1. TlGdZnSe<sub>3</sub> in Cmcm: r2SCAN+rVV10 principal EFG component V<sub>zz</sub> at the Tl site 2.79 ×10²¹ V/m², η<sub>Q</sub>(Tl) 0.94, principal EFG component V<sub>zz</sub> at the Gd site 5.73 ×10²¹ V/m², η<sub>Q</sub>(Gd) 0.15, magnitude of C<sub>Q</sub>(Gd) 176 MHz, highest ν<sub>NQR</sub>(Gd) 88.3 MHz
2. Ca<sub>4</sub>Mg<sub>3</sub>Cu<sub>2</sub> in C2/m: r²SCAN principal EFG component V<sub>zz</sub> at the Cu site 3.16 ×10²¹ V/m², η<sub>Q</sub>(Cu) 0.48, magnitude of C<sub>Q</sub>(Cu) 16.8 MHz, highest ν<sub>NQR</sub>(Cu) 8.71 MHz
3. Mg<sub>2</sub>Zn<sub>5</sub>Ga<sub>4</sub> in Immm: r²SCAN principal EFG component V<sub>zz</sub> at the Mg site 1.06 ×10²¹ V/m², η<sub>Q</sub>(Mg) 0.30, magnitude of C<sub>Q</sub>(Mg) 5.12 MHz, highest ν<sub>NQR</sub>(Mg) 1.51 MHz, principal EFG component V<sub>zz</sub> at the Ga site -0.83 ×10²¹ V/m², η<sub>Q</sub>(Ga) 0.47
4. LaYbSn in I4/mmm: r²SCAN principal EFG component V<sub>zz</sub> at the La site 4.61 ×10²¹ V/m², η<sub>Q</sub>(La) 0.00, magnitude of C<sub>Q</sub>(La) 23.0 MHz, highest ν<sub>NQR</sub>(La) 4.92 MHz, principal EFG component V<sub>zz</sub> at the Sn site -1.12 ×10²¹ V/m², η<sub>Q</sub>(Sn) 0.00
5. KPb<sub>2</sub>SbCl<sub>8</sub> in P2/m: r2SCAN+rVV10 principal EFG component V<sub>zz</sub> at the K site 1.21 ×10²¹ V/m², η<sub>Q</sub>(K) 0.18, magnitude of C<sub>Q</sub>(K) 1.76 MHz, highest ν<sub>NQR</sub>(K) 0.886 MHz, principal EFG component V<sub>zz</sub> at the Pb site -9.20 ×10²¹ V/m², η<sub>Q</sub>(Pb) 0.69
6. Ca<sub>4</sub>ZnFe<sub>3</sub>Si<sub>8</sub>O<sub>24</sub> in P2: r2SCAN+U principal EFG component V<sub>zz</sub> at the Zn site 1.27 ×10²¹ V/m², η<sub>Q</sub>(Zn) 0.03, magnitude of C<sub>Q</sub>(Zn) 3.74 MHz, highest ν<sub>NQR</sub>(Zn) 1.12 MHz
7. Ba<sub>7</sub>InBi<sub>2</sub>O<sub>2</sub> in I4/mmm: r2SCAN+rVV10 principal EFG component V<sub>zz</sub> at the In site -12.2 ×10²¹ V/m², η<sub>Q</sub>(In) 0.64, magnitude of C<sub>Q</sub>(In) 227 MHz, highest ν<sub>NQR</sub>(In) 36.6 MHz, principal EFG component V<sub>zz</sub> at the Bi site -11.9 ×10²¹ V/m², η<sub>Q</sub>(Bi) 0.17
8. FrRaBi in Pnma: r2SCAN+rVV10 principal EFG component V<sub>zz</sub> at the Fr site 8.77 ×10²¹ V/m², η<sub>Q</sub>(Fr) 0.61, principal EFG component V<sub>zz</sub> at the Ra site 10.2 ×10²¹ V/m², η<sub>Q</sub>(Ra) 0.37, principal EFG component V<sub>zz</sub> at the Bi site 5.76 ×10²¹ V/m², η<sub>Q</sub>(Bi) 0.11